Rh3PtGa2 (P2/m) was studied in r²SCAN, where its N(EF) with SOC equals 0.67 per eV per atom. YAsTe (P4/nmm) was studied in r2SCAN+rVV10, where its N(EF) with SOC equals 0.34 per eV per atom.